First-principles data

[an optimally tuned hybrid (PBE-based, with a spin-orbit correction)] orthorhombic Mg3MoN4 (space group No. 31): computed lowest direct band gap minus fundamental band gap from the optimally tuned hybrid = 0.07 eV
[r2SCAN+rVV10] triclinic TlNbH2Cl8 (space group No. 2): H-site Vzz = 2.20 ×10²¹ V/m², EFG asymmetry parameter η at the H site = 0.02, modulus of the hydrogen nuclear quadrupole coupling e²Qq/h = 0.152 MHz, position of the highest-frequency peak in the hydrogen NQR spectrum = 0.114 MHz
[DFT (LDA)] trigonal Pd2Ga2Al (space group No. 164): enthalpy of formation = -0.66 eV/atom
[hybrid DFT (HSE06)] monoclinic BaRuO4 (space group No. 14): maximum magnitude of the atomic-sphere moment μ(Ru) = 0.82 μ_B, maximum magnitude of the atomic-sphere moment μ(O) = 0.20 μ_B
[DFT (PBEsol)] orthorhombic ordered Cs0.25Rb0.75Sr0.5Ca0.5As (space group No. 42), at 0.5 GPa (remark: doubtful): direction-averaged optical dielectric constant = 6.146, static refractive index n(0) averaged over directions = 2.479
[DFT (r2SCAN)] triclinic Gd8V7O24 (space group No. 2): computed energy gap = 0.00 eV
[r2SCAN+rVV10] monoclinic Na2USe3 (space group No. 12): crystallographic density Dx = 5.61 g/cm^3, formation energy ΔEcp relative to the most competing phases = -63 meV/atom, cohesive energy per atom = 4.26 eV/atom
[r2SCAN+rVV10] Ca2Sb (space group P4/nmm): colour parameter L* = 64, a* = 2, CIELAB b* = -4, CIELAB chroma = 5
[r2SCAN + spin-orbit coupling] hexagonal ScAl3C3 (space group No. 194), electrons as charge carriers (remark: The undoped crystal's own electrons and holes change the coefficient by 10 μV/K or more up to 10¹⁹ per cm³ at 600 K and up to 10²⁰ at 900 K, and the second set's often at heavier doping and lower temperature too. Those values hang on the gap, and on giving electrons and holes the same relaxation time. r2SCAN usually makes a gap too narrow. HSE06 gives these bands a gap of 0.74 eV): Seebeck coefficient α for a doping density of 1e+19/cm³ at 900 K = -144 μV K⁻¹, Seebeck coefficient α for a doping density of 1e+20/cm³ at 900 K = -250 μV K⁻¹, Seebeck coefficient α for a doping density of 1e+21/cm³ at 900 K = -103 μV K⁻¹
[r2SCAN with HSE06 band edges] roterbärite (BiCuPdSe3), point defect Ni(Cu), in the growth that favours it most (remark: further charges may be stable): charge-state +3 formation energy (EF at the VB maximum) = 0.51 eV, charge-state +1 formation energy (EF at the VB maximum) = -0.24 eV, charge-state 0 formation energy (EF at the VB maximum) = 0.41 eV, charge-state -1 formation energy (EF at the VB maximum) = 1.29 eV
[r2SCAN+SOC] TiNb4AlC2 (space group P-6m2): enthalpy of formation = -0.50 eV/atom
[DFT (r2SCAN)] monoclinic YAg3P2S8 (space group No. 15): CBM effective mass = 0.95 m_e
[r2SCAN + spin-orbit coupling] monoclinic ordered In0.5Ga0.25Al0.25Te (space group No. 5) (remark: The undoped crystal's own electrons and holes change the coefficient by 10 μV/K or more up to 10¹⁹ per cm³ at 600 K and up to 10²⁰ at 900 K, and the second set's often at heavier doping and lower temperature too. Those values, of which some even have their sign reversed, hang on the gap, and on giving electrons and holes the same relaxation time. r2SCAN usually makes a gap too narrow. HSE06 gives these bands a gap of 0.70 eV): undoped Seebeck coefficient along the best-conducting direction at room temperature = -726 μV K⁻¹, undoped Seebeck coefficient along the best-conducting direction at 600 K = -484 μV K⁻¹, undoped Seebeck coefficient along the best-conducting direction at 900 K = -370 μV K⁻¹, zero-doping Seebeck coefficient at room temperature in the second most conductive principal direction = 532 μV K⁻¹, zero-doping Seebeck coefficient at 600 K in the second most conductive principal direction = 381 μV K⁻¹, zero-doping Seebeck coefficient at 900 K in the second most conductive principal direction = 329 μV K⁻¹
[DFT (r2SCAN)] orthorhombic Ti3Ni4Si4 (space group No. 71): C44 = 103 GPa, C55 = 109 GPa, C66 = 130 GPa
[hybrid DFT (HSE06)] tetragonal MnCrAsO6 (space group No. 102): computed energy gap = 1.97 eV
[DFT (r2SCAN)] orthorhombic Ca3VN3 (space group No. 63): average second-order on-site IFC of Ca atoms = 116 N/m, average second-order on-site IFC of V atoms = 479 N/m, average second-order on-site IFC of N atoms = 187 N/m